First-principles data

SevenNet-0 (machine-learned potential) gives orthorhombic Pb2GeO4 (lead orthogermanate) (Fddd) a cell volume (56 atoms) of 954.5 Å³.

DFT (PBE) gives Ca3Al (Cmcm) a unit cell volume of 554.9 Å³, a number of formula units Z of 4 and a volume per atom of 34.68 Å³.